DFT results

According to r2SCAN+U, monoclinic Cr1 Mn1 O5 Y1 (P2₁/c) has a calculated band gap of 0.36 eV. At the HSE06 hybrid DFT level, orthorhombic C1 Hf2 N1 Nb2 (Cmmm) (on the lattice of Hf2Zr2CN) shows a calculated band gap of 0.00 eV. At the r2SCAN meta-GGA level, orthorhombic Ga1 Ni1 Y1 (Pnma) shows a calculated band gap of 0.00 eV. According to HSE06 hybrid DFT, elpasolite-type Cs₂NaAlF₆ (+2% biaxial strain in the (001) plane) has a calculated band gap of 8.91 eV. According to r2SCAN+rVV10, orthorhombic Ba2 Cr1 S3 (Pnma) has a calculated band gap of 0.00 eV. According to r2SCAN+rVV10, CuIn2AsTe2 (I-4m2) has a calculated band gap of 0.11 eV. At the TM level, cubic Ga1 Nb4 O8 (F4̄3m) shows a calculated band gap of 0.00 eV. According to TASK, monoclinic As2 B1 K3 (C2/c) has a calculated band gap of 3.02 eV. According to HSE06 hybrid DFT, Ag3ScF7 (Cm) has a calculated band gap of 0.11 eV. According to r2SCAN+rVV10, HNiS2 (Pmn21) (on the lattice of HRhS2) has a calculated band gap of 0.00 eV. At the DFT (PBEsol) level, rhombohedral Cu2 Pd3 (R3̄m) shows a calculated band gap of 0.00 eV. According to HSE06 hybrid DFT, SnH2F4 (Cc) has a calculated band gap of 5.71 eV.